DFT results

r2SCAN gives BaAg2HfS4 (I222) a unit cell volume of 404.6 Å³, a number of atoms in the cell of 16 and a volume per atom of 25.29 Å³.
r²SCAN+rVV10 gives Fe(OH)Cl2·H2O (P1) a unit cell volume of 100.1 Å³ and a number of atoms in the cell of 8.
LDA gives PbAs2CSe5 (P3m1) a unit cell volume of 184.5 Å³, a number of formula units Z of 1 and a volume per atom of 20.50 Å³.
PBE+D3(BJ) gives CuGaIBr3 (Cm) a unit cell volume of 320.4 Å³ and a number of atoms in the cell of 12.
r2SCAN predicts that TaTi3Co12 (Immm) (remark: doubtful) has a unit cell volume (Z = 2) of 382.1 Å³.
PET-MAD-S 1.6 (machine-learned potential) predicts that HfMoN2 (P-6m2) has a unit cell volume (4 atoms) of 42.41 Å³.
r2SCAN gives Y3Ga8Al3 (Immm) a unit cell volume of 523.0 Å³ and a number of formula units Z of 2.
r2SCAN predicts that Ag2In (Immm) has a unit cell volume (Z = 2) of 114.3 Å³.
r2SCAN predicts that MgZn2WN4 (I-42m) has a unit cell volume (16 atoms) of 198.6 Å³ and a volume per atom of 12.41 Å³.
r2SCAN gives InGaAl2P2Sb2 (Pm) a unit cell volume of 207.0 Å³ and a number of formula units Z of 1.
r2SCAN predicts that ScZr3Ni12 (P-6m2) has a unit cell volume of 203.0 Å³, a number of formula units Z of 1 and a volume per atom of 12.69 Å³.
PBE gives CaMg2 (P6/mmm) a unit cell volume (Z = 1) of 86.94 Å³.